{"compound": "orthorhombic ZnSiN2", "space_group": "Pna21", "method": "BLYP", "cell volume V [Å³]": 174.6, "number of atoms in the cell": 16}
{"compound": "Rb2TaNbS6", "space_group": "Imm2, #44", "method": "MACE-MPA-0+D3(BJ) (machine-learned potential)", "remark": "doubtful: it relaxed to a cell whose proportions differ from the given one's by over 8%", "cell volume V [Å³]": 545.6, "number of formula units Z": 2}